At the golden-rule ionisation rates on PBE orbitals with energies matched to HSE06 level, a 1.5-micrometre layer of AlGa₃As₃P containing 1 × 10¹⁵ dopant atoms per cubic centimetre shows an electron ionisation threshold energy of 3.18 eV.